Computed values

wurtzite magnesium telluride (#186), Te_i
functional: hybrid DFT (HSE06)
transition level above valence band (+2/+1): 0.46 eV
transition level below conduction band (+2/+1): 2.92 eV
transition level above valence band (+1/0): 0.55 eV
transition level below conduction band (+1/0): 2.83 eV
transition level above valence band (0/-2): 2.41 eV
transition level below conduction band (0/-2): 0.96 eV